| Crystal | Space group | Functional | Remark | Result |
|---|---|---|---|---|
| HfN6Nb2Ti3 | P3m1 | PBEsol | - | unit cell volume 120.8 Å³; number of formula units Z 1 |
| A15 Nb3Sb | - | PBE | - | unit cell volume 148.5 Å³; number of formula units Z 2 |
| Fe4GaMnNi2 | Amm2 | r²SCAN | doubtful | cell volume V 194.9 Å³; number of atoms in the cell 16; volume per atom 12.18 Å³ |
| HfO5W | I4mm | PBE | - | cell volume 275.3 Å³; number of atoms in the cell 14 |
| S2Sb4Se | R-3m | r2SCAN+rVV10 | - | volume of the conventional unit cell (hexagonal axes, 21 atoms) 568.1 Å³ |
| Ag3BrTe | P2_13 | r2SCAN+rVV10 | - | unit cell volume 524.2 Å³; number of atoms in the cell 20 |
| Bi6O12W | R-3 | PBEsol | - | cell volume V (hexagonal axes) 858.7 Å³; number of atoms in the cell 57 |
| PtSi2 | Pnnm | r²SCAN | - | volume of the conventional unit cell (Z = 2) 95.94 Å³ |
| AuZn3 | Pm-3m | r2SCAN+rVV10 | - | unit cell volume (4 atoms) 58.37 Å³; volume per atom 14.59 Å³ |
| As2BaZr | P6_3/mmc | vdW-DF2 | - | unit cell volume 233.3 Å³; number of formula units Z 2 |
| MgPt4PdSb | P4/mmm | r2SCAN+SOC | - | unit-cell volume (7 atoms) 118.1 Å³ |
| CaMo2O6 | C2/m | PET-OMat-S (machine-learned potential) | doubtful: it relaxed to a cell whose proportions differ from the given one's by over 8% | cell volume (18 atoms) 308.8 Å³; volume per atom 17.15 Å³ |